Computed values

Compound, Symmetry, Method, Remark, Result
tetragonal Au2Bi2O2SSe, "P4mm, no. 99", HSE06+D3, -, conventional cell volume 143.6 Å³; number of formula units Z 1
monoclinic BaAgP7, "P2_1, no. 4", r2SCAN, -, unit cell volume 463.1 Å³; number of formula units Z 2
rutile vanadium dioxide, "P4_2/mnm, no. 136", PBE, -, cell volume 59.72 Å³; number of formula units Z 2; volume per atom 9.954 Å³
orthorhombic HfGe2SiO8, "Cmmm, no. 65", r2SCAN, -, unit cell volume 233.4 Å³; number of formula units Z 2; volume per atom 9.724 Å³
CdCo2SnO6, R3, PET-OMat-S (machine-learned potential), -, unit cell volume (hexagonal axes) 327.7 Å³; number of atoms in the cell 30
Al2GaAs3, Cc, PET-OMat-S+D3(BJ) (machine-learned potential), -, volume of the conventional unit cell (Z = 4) 547.9 Å³
trigonal Y3SbBi2, "P-3m1, no. 164", MACE-MPA-0 (machine-learned potential), -, cell volume V (6 atoms) 187.9 Å³; volume per atom 31.32 Å³
hexagonal CaLiGe, "P6_3/mmc, no. 194", r2SCAN, doubtful, unit cell volume 129.0 Å³; number of atoms in the cell 6; volume per atom 21.50 Å³
tetragonal Sr4Au3Sb, "I4/mmm, no. 139", HSE12s, -, conventional cell volume 477.1 Å³; number of formula units Z 2
hexagonal AgC6, "P6/mmm, no. 191", r2SCAN, -, cell volume V (Z = 1) 97.27 Å³
rhombohedral Fe3PtNi3, "R3m, no. 160", EAM (force field), -, "unit cell volume (hexagonal axes, 21 atoms) 245.7 Å³; volume per atom 11.70 Å³"
ScNiSi3, Cmmm, r2SCAN+rVV10, -, unit cell volume 299.8 Å³; number of formula units Z 4
rutile niobium dioxide, "P4_2/mnm, no. 136", LDA, -, unit cell volume 68.79 Å³; number of atoms in the cell 6; volume per atom 11.47 Å³
trigonal Pd2TeO6, "P312, no. 149", r2SCAN, -, cell volume V (Z = 1) 105.6 Å³
Ruddlesden-Popper Ca4Ti3O10, -, r2SCAN, -, cell volume V 794.2 Å³; number of formula units Z 4; volume per atom 11.68 Å³
monoclinic Mo3SiGe5, "C2, no. 5", MACE-MPA-0 (machine-learned potential), -, volume of the conventional unit cell 271.6 Å³; number of formula units Z 2; volume per atom 15.09 Å³